ordered Ba0.5Sr0.5TiO3 (P4/mmm) by r2SCAN meta-GGA => energy above the convex hull 5 meV per atom, cohesive energy of the solid 6.45 eV atom⁻¹, density ρ 5.61 g/cm³
AlNbO4 (P2/c) by r2SCAN meta-GGA => energy above the convex hull 15 meV per atom, cohesive energy of the solid 6.64 eV atom⁻¹, density ρ 5.07 g/cm³
Ge3F8 (P21/c) by r²SCAN+rVV10 => energy above the convex hull 0.0 meV per atom, cohesive energy of the solid 4.18 eV atom⁻¹, density ρ 4.29 g/cm³
YAsP4 (P21/m) by r2SCAN meta-GGA => energy above the convex hull 15 meV per atom, cohesive energy of the solid 4.05 eV atom⁻¹, density ρ 3.77 g/cm³
C27H26O5S (P1) by r²SCAN+rVV10 => energy above the convex hull 208 meV per atom, cohesive energy of the solid 5.00 eV atom⁻¹, density ρ 1.42 g/cm³
TlCd2MnBr8 (P-1) by r²SCAN+U+rVV10 => energy above the convex hull 122 meV per atom, density ρ 5.07 g/cm³, formation energy with SOC -0.880 eV atom⁻¹
Rb3PO4·7H2O (P21) by r2SCAN meta-GGA => energy above the convex hull 0.0 meV per atom, cohesive energy of the solid 3.83 eV atom⁻¹, density ρ 2.55 g/cm³
Co3RhS6 (R-3) by r2SCAN meta-GGA => energy above the convex hull 58 meV per atom, cohesive energy of the solid 4.23 eV atom⁻¹, density ρ 5.05 g/cm³